## Ba3Fe2O8Zr [P-3m1]
r²SCAN+U results
occupation n_2p per O atom: 5.2
normalized first moment of the occupied O 2p projected density of states about the VBM: -2.02 eV

## ScCu9Sn2 [R-3m]
DFT (r2SCAN) results
occupation n_5p per Sn atom: 3.0
centre of gravity of the occupied Sn 5p states with respect to the Fermi energy: -3.95 eV

## La2AgAlS5 [Cmc21]
DFT (r2SCAN) results
occupation n_3p per S atom: 4.8
normalized first moment of the occupied S 3p projected density of states about the VBM: -2.49 eV

## Br6GaRb2Y [P21/c]
r²SCAN+rVV10 results
occupation n_4p per Br atom: 5.5
normalized first moment of the occupied Br 4p projected density of states about the VBM: -2.08 eV

## MgSc2SnO6 [R3]
DFT (r2SCAN) results
occupation n_3d per Sc atom: 1.2
normalized first moment of the occupied Sc 3d projected density of states about the VBM: -2.09 eV
occupation n_5s per Sn atom: 0.6
normalized first moment of the occupied Sn 5s projected density of states about the VBM: -5.78 eV
occupation n_5p per Sn atom: 0.9
normalized first moment of the occupied Sn 5p projected density of states about the VBM: -3.25 eV

## AgFePt2 [R-3m]
DFT (r2SCAN) results
occupation n_3d per Fe atom: 6.5
centre of gravity of the occupied Fe 3d states with respect to the Fermi energy: -3.46 eV
occupation n_5d per Pt atom: 9.0
centre of gravity of the occupied Pt 5d states with respect to the Fermi energy: -3.57 eV
occupation n_4d per Ag atom: 9.9
centre of gravity of the occupied Ag 4d states with respect to the Fermi energy: -4.81 eV

## Ga2O4Sn [Ama2]
DFT (r2SCAN) results
occupation n_5p per Sn atom: 1.1
normalized first moment of the occupied Sn 5p projected density of states about the VBM: -2.56 eV
occupation n_2p per O atom: 5.0
normalized first moment of the occupied O 2p projected density of states about the VBM: -3.20 eV

## As2BaO8Pt [C2/m]
DFT (r2SCAN) results
occupation n_4p per As atom: 1.2
normalized first moment of the occupied As 4p projected density of states about the VBM: -5.63 eV
occupation n_2p per O atom: 5.0
normalized first moment of the occupied O 2p projected density of states about the VBM: -3.57 eV

## Ba5NaPd2 [Immm]
DFT (r2SCAN) results
occupation n_5p per Ba atom: 6.0
centre of gravity of the occupied Ba 5p states with respect to the Fermi energy: -14.47 eV
occupation n_4d per Pd atom: 9.7
centre of gravity of the occupied Pd 4d states with respect to the Fermi energy: -2.83 eV

## InIr2O6 [P21/m]
DFT (r2SCAN) results
occupation n_5s per In atom: 0.5
normalized first moment of the occupied In 5s projected density of states about the VBM: -6.59 eV
occupation n_5p per In atom: 0.6
normalized first moment of the occupied In 5p projected density of states about the VBM: -5.46 eV
occupation n_5d per Ir atom: 6.5
normalized first moment of the occupied Ir 5d projected density of states about the VBM: -4.24 eV

## Bi2FeHf4 [I4/mcm]
DFT (r2SCAN) results
occupation n_5d per Hf atom: 3.1
centre of gravity of the occupied Hf 5d states with respect to the Fermi energy: -2.21 eV
occupation n_3d per Fe atom: 6.7
centre of gravity of the occupied Fe 3d states with respect to the Fermi energy: -2.66 eV
occupation n_6s per Bi atom: 1.7
centre of gravity of the occupied Bi 6s states with respect to the Fermi energy: -11.53 eV

## Pt2Rh [P-3m1]
DFT (r2SCAN) results
occupation n_4d per Rh atom: 8.1
centre of gravity of the occupied Rh 4d states with respect to the Fermi energy: -2.85 eV
occupation n_5d per Pt atom: 8.9
centre of gravity of the occupied Pt 5d states with respect to the Fermi energy: -3.60 eV

## YAm3Ti4O12 [P1]
r²SCAN+U results
occupation n_3d per Ti atom: 2.0
centre of gravity of the occupied Ti 3d states with respect to the Fermi energy: -5.12 eV
occupation n_2p per O atom: 4.9
centre of gravity of the occupied O 2p states with respect to the Fermi energy: -5.50 eV

## BaCa3Pd [I4mm]
r²SCAN+rVV10 results
occupation n_5p per Ba atom: 6.0
centre of gravity of the occupied Ba 5p states with respect to the Fermi energy: -14.32 eV
occupation n_4d per Pd atom: 9.7
centre of gravity of the occupied Pd 4d states with respect to the Fermi energy: -3.18 eV

## Br5CdK2Rb [I4/mcm]
r²SCAN+rVV10 results
occupation n_4p per Rb atom: 6.0
normalized first moment of the occupied Rb 4p projected density of states about the VBM: -9.69 eV
occupation n_3p per K atom: 6.0
normalized first moment of the occupied K 3p projected density of states about the VBM: -12.46 eV
occupation n_4d per Cd atom: 10
normalized first moment of the occupied Cd 4d projected density of states about the VBM: -7.74 eV

## RbBiCuCl6 [C2]
r²SCAN+U+rVV10 results
occupation n_4p per Rb atom: 6.0
normalized first moment of the occupied Rb 4p projected density of states about the VBM: -8.80 eV
occupation n_6s per Bi atom: 2.0
normalized first moment of the occupied Bi 6s projected density of states about the VBM: -8.71 eV
occupation n_6p per Bi atom: 1.8
occupation n_3d per Cu atom: 9.3

## Cu3N [Pm-3m]
DFT (r2SCAN) results
occupation n_3d per Cu atom: 9.6
normalized first moment of the occupied Cu 3d projected density of states about the VBM: -2.85 eV
occupation n_2p per N atom: 4.6
normalized first moment of the occupied N 2p projected density of states about the VBM: -5.99 eV

## CoNiRuW [Pmmm]
DFT (r2SCAN) results
occupation n_5d per W atom: 4.9
centre of gravity of the occupied W 5d states with respect to the Fermi energy: -3.61 eV
occupation n_3d per Co atom: 7.7
centre of gravity of the occupied Co 3d states with respect to the Fermi energy: -2.50 eV
occupation n_3d per Ni atom: 8.8
centre of gravity of the occupied Ni 3d states with respect to the Fermi energy: -2.35 eV

## ordered Pt3Ga0.5Al0.5 [P4/mmm]
DFT (r2SCAN) results
occupation n_5d per Pt atom: 8.9
centre of gravity of the occupied Pt 5d states with respect to the Fermi energy: -3.53 eV
occupation n_4s per Ga atom: 1.3
centre of gravity of the occupied Ga 4s states with respect to the Fermi energy: -6.56 eV
occupation n_4p per Ga atom: 2.1
centre of gravity of the occupied Ga 4p states with respect to the Fermi energy: -4.91 eV

## CLa2O7Si [P-1]
DFT (r2SCAN) results
occupation n_5d per La atom: 1.1
normalized first moment of the occupied La 5d projected density of states about the VBM: -3.11 eV
occupation n_4f per La atom: 0.2
normalized first moment of the occupied La 4f projected density of states about the VBM: -2.02 eV
occupation n_3p per Si atom: 0.9
normalized first moment of the occupied Si 3p projected density of states about the VBM: -3.80 eV

## Au3Ba3Pt2 [Cmcm]
DFT (r2SCAN) results
occupation n_5p per Ba atom: 6.0
centre of gravity of the occupied Ba 5p states with respect to the Fermi energy: -13.67 eV
occupation n_5d per Pt atom: 9.5
centre of gravity of the occupied Pt 5d states with respect to the Fermi energy: -2.29 eV
occupation n_5d per Au atom: 9.8
centre of gravity of the occupied Au 5d states with respect to the Fermi energy: -4.38 eV

## GeRh2Sb [Pmc21]
DFT (r2SCAN) results
occupation n_5s per Sb atom: 1.5
centre of gravity of the occupied Sb 5s states with respect to the Fermi energy: -10.27 eV
occupation n_5p per Sb atom: 3.1
centre of gravity of the occupied Sb 5p states with respect to the Fermi energy: -4.19 eV

## LiSr2ReN4 [P21/m]
DFT (r2SCAN) results
occupation n_5d per Re atom: 4.3
normalized first moment of the occupied Re 5d projected density of states about the VBM: -4.10 eV
occupation n_2p per N atom: 4.3
normalized first moment of the occupied N 2p projected density of states about the VBM: -2.08 eV

## AuGe3Pd4Y2 [P-4m2]
DFT (r2SCAN) results
occupation n_4s per Ge atom: 1.4
centre of gravity of the occupied Ge 4s states with respect to the Fermi energy: -9.08 eV
occupation n_4p per Ge atom: 3.0
centre of gravity of the occupied Ge 4p states with respect to the Fermi energy: -3.47 eV